Computed values

Formula	Space group	Method	Result
Zr5Ge3B	P63/mcm	DFT (r2SCAN)	unit cell volume 324.7 Å³; number of atoms in the cell 18
GaNbMoO7	Cc	r²SCAN+rVV10	unit cell volume (40 atoms) 452.8 Å³
AgCd2AlS4	I-4	DFT (r2SCAN)	unit cell volume 371.8 Å³; number of formula units Z 2
V4C3S	P63/mmc	DFT (r2SCAN)	unit cell volume (Z = 2) 160.5 Å³
CSi2O6	C222	SevenNet-l3i5 (machine-learned potential)	unit cell volume (18 atoms) 212.9 Å³
AgNCO	P21/m	PBEsol+D3(BJ)	unit cell volume (Z = 2) 108.3 Å³
Sc3Zr	Cmmm	DFT (PBEsol)	unit cell volume 183.1 Å³; number of formula units Z 2; volume per atom 22.89 Å³
rock-salt LaP	Fm-3m	PET-OMAD-S (machine-learned potential)	unit cell volume 215.4 Å³; number of formula units Z 4; volume per atom 26.93 Å³
GeSc2Se2Te2	Imm2	DFT (PBEsol)	unit cell volume 354.1 Å³; number of atoms in the cell 14; volume per atom 25.29 Å³
Heusler ZrNi2Ga	-	DFT (PBEsol)	unit cell volume 219.9 Å³; number of atoms in the cell 16; volume per atom 13.74 Å³
SrLaCuN2	C2/m	DFT (r2SCAN)	unit cell volume (20 atoms) 359.6 Å³
ScHf4N5	R-3m	DFT (PBEsol)	unit cell volume (hexagonal axes, 30 atoms) 340.2 Å³